Simulation summary

formula  space group  method  result  expt.
Cs3AlTe3  P21/c  r²SCAN+rVV10  energy above the convex hull 0.0 meV/atom; energy of cohesion 3.12 eV per atom; ρ 4.33 g/cc; heat of formation with spin-orbit effects included -1.172 eV per atom  -
C16H10CrO6S  P21/m  r²SCAN+rVV10  energy above the convex hull 354 meV/atom; energy of cohesion 5.29 eV per atom; ρ 1.62 g/cc  -
C30H22N2O2S4  P-1  r²SCAN+rVV10  energy above the convex hull 168 meV/atom; energy of cohesion 5.24 eV per atom; ρ 1.55 g/cc  -
NaCu2AcF8  I422  DFT-r2SCAN  energy above the convex hull 32 meV/atom; energy of cohesion 4.54 eV per atom; ρ 5.26 g/cc; heat of formation with spin-orbit effects included -2.916 eV per atom  -
Zr2FePtBi2  I-42d  DFT-r2SCAN  energy above the convex hull 71 meV/atom; energy of cohesion 4.89 eV per atom; ρ 11.03 g/cc; heat of formation with spin-orbit effects included -0.454 eV per atom  -
ZnInTiF6  C2/c  r²SCAN+U  energy above the convex hull 56 meV/atom; ρ 3.81 g/cc  -
CsAc(SeO4)2  P-3  DFT-r2SCAN  energy above the convex hull 33 meV/atom; energy of cohesion 4.36 eV per atom; ρ 4.22 g/cc; heat of formation with spin-orbit effects included -1.689 eV per atom  -
PdB2S4O16  P-1  r²SCAN+rVV10  energy above the convex hull 6 meV/atom; energy of cohesion 4.75 eV per atom; ρ 3.03 g/cc  -
pyrostilpnite silver orthothioantimonite  -  DFT-r2SCAN  energy above the convex hull 0.0 meV/atom; energy of cohesion 3.08 eV per atom; ρ 5.78 g/cc; heat of formation with spin-orbit effects included -0.214 eV per atom  density 5.97 g/cm³ (pyrostilpnite, X-ray cell); Ag3SbS3 (R3c): formation enthalpy -0.209 eV/atom (298 K, EMF)
Y(SeO3)F  P21/m  DFT-r2SCAN  energy above the convex hull 11 meV/atom; energy of cohesion 5.25 eV per atom; ρ 3.88 g/cc  -
perfluoropentacene (tetradecafluoropentacene)  P21/c  r²SCAN+rVV10  energy above the convex hull 304 meV/atom; energy of cohesion 5.74 eV per atom; ρ 2.34 g/cc  -
Ba2GeTe2Se2  P21/m  r²SCAN+rVV10  energy above the convex hull 0.0 meV/atom; energy of cohesion 4.16 eV per atom; ρ 5.34 g/cc; heat of formation with spin-orbit effects included -1.450 eV per atom  -